First-principles data

1. Ge1 O5 W1 [#51]: LDA unit cell volume (14 atoms) 149.8 Å³, volume per atom 10.70 Å³